According to PBE+U, CsCoSi3O8 (C2) has a unit cell volume of 836.2 Å³ and a number of atoms in the cell of 52.
According to DFT-PBEsol, orthorhombic Co1 Pd1 (Cmmm) has a unit cell volume (Z = 8) of 202.6 Å³ and a volume per atom of 12.66 Å³.